{"compound": "NbAuB", "space_group": "Cmcm", "method": "r2SCAN", "states at the Fermi level per eV per atom of its element (Nb 4d)": 0.68, "states at the Fermi level per eV per atom of its element (Au 5d)": 0.091, "states at the Fermi level per eV per atom of its element (B 2p)": 0.060}
{"compound": "Br6 P1 Rb1", "space_group": "C2/m, no. 12", "system": "biaxial ε_∥ = +1.5%, (001) plane", "method": "LDA", "lowest optical phonon at the zone centre (negative if imaginary) [cm⁻¹]": 14.59}
{"compound": "Cu2 Sn1 Te3", "space_group": "Imm2, no. 44", "system": "lead at the copper position (Pb_Cu), 1 of 10 replaced", "method": "vdW-DF2", "density of states within about 0.4 eV of the Fermi level [states/eV per atom]": 0.312}
{"compound": "ZnCrSnF6", "space_group": "Cc", "method": "r2SCAN+U", "other spins edge below the valence band top [eV]": 1.65, "other spins edge above the conduction band bottom [eV]": 0.21}